{"compound": "beta-InSe", "space_group": "P63/mmc", "method": "PET-OMAD-S+D3(BJ) (machine-learned potential)", "unit cell volume (Z = 4) [Å³]": 220.0, "volume per atom [Å³]": 27.51}
{"compound": "SrCoCu₂O₄", "space_group": "P4/mmm, tetragonal", "method": "r²SCAN", "remark": "doubtful: the cell isn't fully relaxed", "unit cell volume [Å³]": 105.5, "number of formula units Z": 1}
{"compound": "ordered Ba₀.₅Sr₀.₅La₂CdO₅", "space_group": "I422, tetragonal", "method": "r²SCAN", "conventional cell volume [Å³]": 582.9, "number of atoms in the cell": 36}
{"compound": "Al₂GeSe", "space_group": "I4̄2d, tetragonal", "method": "r2SCAN+D3(BJ)", "unit-cell volume [Å³]": 375.5, "number of atoms in the cell": 16}
{"compound": "Ca₆Al₂O", "space_group": "C2/m, monoclinic", "method": "r²SCAN", "cell volume (18 atoms) [Å³]": 484.0}
{"compound": "Ti2CuAl", "space_group": "P4/mmm", "method": "LDA", "unit cell volume (Z = 1) [Å³]": 56.73}
{"compound": "α-VO(SO₄)", "method": "r2SCAN+U", "cell volume [Å³]": 154.6, "number of formula units Z": 2, "volume per atom [Å³]": 11.04}
{"compound": "MgAl₂Se₄", "space_group": "R3̄m, rhombohedral", "method": "HSE", "unit-cell volume (hexagonal axes, 21 atoms) [Å³]": 534.7, "volume per atom [Å³]": 25.46}
{"compound": "ordered AgCd₀.₅Zn₀.₅", "space_group": "P4/mmm, tetragonal", "method": "r2SCAN+rVV10", "unit-cell volume (4 atoms) [Å³]": 67.04}
{"compound": "Li(H₂SeO₃)(HSeO₃)", "space_group": "Pc, monoclinic", "method": "r2SCAN+D3", "unit cell volume (Z = 2) [Å³]": 252.0}
{"compound": "SrIrO₃", "space_group": "C2/c, monoclinic", "method": "r²SCAN", "unit cell volume [Å³]": 269.8, "number of formula units Z": 4, "volume per atom [Å³]": 13.49}
{"compound": "V₅W₄Mo", "space_group": "P4/mmm, tetragonal", "method": "r²SCAN", "cell volume [Å³]": 143.8, "number of formula units Z": 1, "volume per atom [Å³]": 14.38}
{"compound": "Ag₅Zn₄", "space_group": "I4/mmm, tetragonal", "method": "r²SCAN", "unit cell volume (Z = 2) [Å³]": 285.1}
{"compound": "CuIn₃N₂S₂", "space_group": "P4̄m2, tetragonal", "method": "LAK", "volume of the unit cell (8 atoms) [Å³]": 151.8, "volume per atom [Å³]": 18.98}
{"compound": "Mn₇Co", "space_group": "Pmmm, orthorhombic", "method": "GGA-PBE", "unit cell volume [Å³]": 90.42, "number of atoms in the cell": 8}
{"compound": "SrBe₂PAs", "space_group": "I4mm, tetragonal", "method": "HSE", "cell volume [Å³]": 175.4, "number of atoms in the cell": 10}
{"compound": "Nb₅Ni", "space_group": "Cmmm, orthorhombic", "method": "GGA-PBEsol", "volume of the conventional unit cell (Z = 2) [Å³]": 196.2}
{"compound": "CdSnSb₂", "space_group": "P3m1, trigonal", "method": "PBE+rVV10L", "unit-cell volume [Å³]": 142.5, "number of atoms in the cell": 4, "volume per atom [Å³]": 35.62}
{"compound": "Sr2LaInSe5", "space_group": "Cmc21", "method": "r2SCAN+rVV10", "unit cell volume [Å³]": 1027, "number of atoms in the cell": 36}
{"compound": "Sc₂ZrAuCu₂Al₃", "space_group": "Amm2, orthorhombic", "method": "r²SCAN", "unit cell volume (Z = 2) [Å³]": 310.8}
{"compound": "Pt₂Te₂Cl₃F", "space_group": "P1, triclinic", "method": "rVV10", "unit cell volume (Z = 1) [Å³]": 188.2}
{"compound": "In₄SbN₃", "space_group": "Pm3̄m, cubic", "method": "SCAN+rVV10", "unit cell volume [Å³]": 136.7, "number of formula units Z": 1}
{"compound": "LiHgZn₃InS₆", "space_group": "C2, monoclinic", "method": "r²SCAN", "unit cell volume [Å³]": 515.0, "number of atoms in the cell": 24}
{"compound": "In2Sb4Se4Te5", "space_group": "Cm", "method": "r2SCAN+D3(BJ)-ATM", "unit-cell volume (Z = 2) [Å³]": 905.9}
{"compound": "BaHgIn₃", "space_group": "I4mm, tetragonal", "method": "r2SCAN+rVV10", "volume of the unit cell [Å³]": 287.7, "number of atoms in the cell": 10}
{"compound": "PtNiGe₂", "space_group": "P2₁/m, monoclinic", "method": "GGA-PBEsol", "conventional cell volume [Å³]": 117.5, "number of atoms in the cell": 8, "volume per atom [Å³]": 14.69}
{"compound": "GeCSi₆", "space_group": "Cm, monoclinic", "method": "MACE-MPA-0 (machine-learned potential)", "cell volume (Z = 2) [Å³]": 285.9, "volume per atom [Å³]": 17.87}
{"compound": "Li3As", "space_group": "Pm-3n", "method": "r²SCAN", "unit cell volume (Z = 2) [Å³]": 116.5, "volume per atom [Å³]": 14.57}
{"compound": "BaCrO2", "space_group": "P4/mmm", "method": "GGA-PBE", "cell volume [Å³]": 62.99, "number of atoms in the cell": 4}
{"compound": "Hf₂Ru₃Ni₄", "space_group": "C2/m, monoclinic", "method": "GGA-PBEsol", "unit cell volume [Å³]": 249.5, "number of atoms in the cell": 18}
{"compound": "TmNiSi", "space_group": "P2₁3, cubic", "method": "GGA-PBE", "unit cell volume (12 atoms) [Å³]": 212.6}
{"compound": "β-KrF₂", "space_group": "P4₂/mnm, tetragonal", "method": "r2SCAN+rVV10", "volume of the unit cell (6 atoms) [Å³]": 115.0}